Computed values

At the r2SCAN+U level, cubic perovskite KMnF3 (Pm-3m) shows an elastic constant (C11) of 128 GPa, an elastic constant (C12) of 39.6 GPa and an elastic constant (C44) of 25.0 GPa. Measurements on KMnF3 (Pm-3m) find a C11 of 114.6 GPa (perovskite, single crystal, 298 K, Brillouin light scattering), a C12 of 40.5 GPa (perovskite, single crystal, 298 K, Brillouin light scattering) and a C44 of 25.6 GPa (cubic, single crystal, Brillouin scattering).